We ran r2SCAN+D4 on ZrBrCl2 (Cmcm) and found that its unit cell volume (16 atoms) is 461.9 Å³ and its volume per atom is 28.87 Å³.
When Nb$_{4}$C$_{3}$N (Pmm2, No. 25) is calculated with PBE, the volume of the unit cell (Z = 1) is 91.37 Å³.
We ran PBEsol on Y$_{2}$Ni$_{2}$In (Cmmm, No. 65) and found that its unit cell volume is 197.1 Å³ and its number of formula units Z is 2.
When ordered Ba$_{1.5}$Sr$_{0.5}$BeAs$_{2}$ (Cm, No. 8) is calculated with PBEsol, the unit-cell volume is 567.8 Å³ and the number of atoms in the cell is 20.
We ran r2SCAN on rock-salt NaCl (Fm-3m) and found that its volume of the unit cell (Z = 4) is 174.9 Å³.
When LiFeBiNbO$_{6}$ (Pm, No. 6) is calculated with CHGNet 0.3.0 (machine-learned potential), the unit cell volume is 144.2 Å³ and the number of atoms in the cell is 10.
We ran r2SCAN-L on Hf$_{5}$Pd$_{3}$ (P4/mmm, No. 123) and found that its unit cell volume is 153.4 Å³ and its number of atoms in the cell is 8.
When SnSi$_{3}$O$_{8}$ (P3, No. 143) is calculated with r2SCAN-L, the unit cell volume is 207.1 Å³ and the number of formula units Z is 1.
When Cs$_{3}$LuBrCl$_{5}$ (P1, No. 1) is calculated with r2SCAN+D3(BJ)-ATM+SOC, the unit cell volume is 376.6 Å³ and the number of formula units Z is 1.
We ran r2SCAN on LaCoNiIr$_{3}$ (P$\bar{6}$m2, No. 187) and found that its cell volume V is 98.58 Å³ and its number of formula units Z is 1.
When CrPt$_{12}$Sn$_{3}$ (P4/mmm, No. 123) is calculated with r2SCAN, the unit-cell volume is 255.2 Å³ and the number of atoms in the cell is 16.
We ran r2SCAN on NaCl-type SnSe and found that its unit-cell volume (Z = 4) is 216.9 Å³.
When Ba$_{4}$Cu$_{4}$Co$_{2}$O$_{4}$Se$_{3}$S (Amm2, No. 38) is calculated with PBEsol, the unit-cell volume is 619.9 Å³ and the number of formula units Z is 2.
When Cs$_{2}$AgF$_{5}$ (P4/mmm, No. 123) is calculated with r2SCAN, the volume of the conventional unit cell is 181.7 Å³ and the number of atoms in the cell is 8.
When ErBiO$_{3}$ (Ibca, No. 73) is calculated with HSE06, the unit cell volume (80 atoms) is 1254 Å³.
When CeNi$_{2}$Si$_{2}$ (I4/mmm, No. 139) is calculated with PET-OMat-S (machine-learned potential), the unit cell volume (10 atoms) is 154.7 Å³ and the volume per atom is 15.47 Å³.
When Hf$_{3}$Ta$_{3}$Zr$_{2}$V (R3, No. 146) is calculated with PET-OMat-S (machine-learned potential), the cell volume (hexagonal axes) is 542.9 Å³ and the number of atoms in the cell is 27.
We ran r2SCAN+rVV10 on RhTiS$_{3}$ (P$\bar{3}$1m, No. 162) and found that its unit cell volume (10 atoms) is 171.1 Å³.
When Ho$_{3}$Rh$_{9}$Sn$_{3}$Si$_{2}$ (P$\bar{6}$2m, No. 189) is calculated with r2SCAN, the cell volume (17 atoms) is 285.1 Å³ and the volume per atom is 16.77 Å³.
We ran r2SCAN on Ba3ScMn2O9 (P-3m1) and found that its unit cell volume (15 atoms) is 189.9 Å³.
We ran PBE on Pb2ZrHfO6 (P4mm) and found that its volume of the unit cell is 148.0 Å³ and its number of atoms in the cell is 10.
We ran MACE-MPA-0 (machine-learned potential) on Mg4S3Te (P3m1) and found that its cell volume V (8 atoms) is 207.3 Å³.
When Cr2Ru3Sn (P4/mmm) is calculated with WC (remark: doubtful), the cell volume (6 atoms) is 83.59 Å³.
When Ti$_{5}$Cu$_{4}$Pt (P4/mmm, No. 123) is calculated with PBEsol, the volume of the conventional unit cell is 142.9 Å³, the number of atoms in the cell is 10 and the volume per atom is 14.29 Å³.